Calculated properties

magnesium boron nitride (Mg3BN3) in No. 123 by PBEsol → absolute entropy at 298.15 K 108.99 J/(mol K)
TaMo3 in No. 123 by PBEsol → absolute entropy at 298.15 K 117.80 J/(mol K)
TiSiC2 in No. 186 by PET-OMAD-S (machine-learned potential) → absolute entropy at 298.15 K 52.52 J/(mol K)
delafossite copper gallium oxide (CuGaO2) by PBEsol → absolute entropy at 298.15 K 83.16 J/(mol K); vs lab value: standard entropy = 83.3 J/(mol K) (298 K)
Ti2S in No. 164 by r²SCAN → absolute entropy at 298.15 K 70.92 J/(mol K)
cooperite (platinum(II) sulfide) (PtS) by PBEsol → absolute entropy at 298.15 K 56.18 J/(mol K); vs lab value: standard entropy = 55.06 J/(mol K) (298 K)
ordered CaS0.25Se0.75 in No. 123 by r²SCAN → absolute entropy at 298.15 K 65.84 J/(mol K)
VMo2 in No. 139 by r²SCAN → absolute entropy at 298.15 K 78.60 J/(mol K)
Al3As2Sb in No. 156 by PBEsol → absolute entropy at 298.15 K 179.22 J/(mol K)
tetragonal GeP in I4mm by r²SCAN → absolute entropy at 298.15 K 57.34 J/(mol K); vs lab value: GeP (C2/m): standard entropy = 61.1 J/(mol K) (298 K)
TaAl in No. 194 by r²SCAN → absolute entropy at 298.15 K 59.42 J/(mol K)
In2GaN3 in No. 164 by PBEsol → absolute entropy at 298.15 K 142.08 J/(mol K)
Pb2MgSe3 in No. 164 by PBEsol → absolute entropy at 298.15 K 271.02 J/(mol K)
CaMg2Sb2 in No. 164, at a pressure of 2 GPa by PET-OMAD-S (machine-learned potential) → absolute entropy at 298.15 K 174.05 J/(mol K)
YZrB4 in P6/mmm by r²SCAN → absolute entropy at 298.15 K 80.94 J/(mol K)
SrAuP in No. 187 by PBEsol → absolute entropy at 298.15 K 117.36 J/(mol K)
AuPt2 in No. 164 by PET-OMAD-S (machine-learned potential) → absolute entropy at 298.15 K 127.14 J/(mol K)
W3Mo in P4/mmm by PET-OMAD-S (machine-learned potential) → absolute entropy at 298.15 K 130.24 J/(mol K)
GaB2NAs2 in No. 156 by r²SCAN → absolute entropy at 298.15 K 97.44 J/(mol K)
Sr2CaS3 in No. 164 by r²SCAN → absolute entropy at 298.15 K 191.16 J/(mol K)
Sc4YN5 in No. 87 by PET-OMAD-S (machine-learned potential) → absolute entropy at 298.15 K 166.6 J/(mol K)
ordered Sc0.5In0.5N in No. 129 by PBEsol → absolute entropy at 298.15 K 39.72 J/(mol K)
TiNbCN in No. 123 by PET-OMAD-S (machine-learned potential) → absolute entropy at 298.15 K 70.40 J/(mol K)
rutile magnesium fluoride (MgF2) in No. 136 by r²SCAN → absolute entropy at 298.15 K 54.90 J/(mol K); vs lab value: standard entropy = 57.2 J/(mol K) (rutile, 298 K)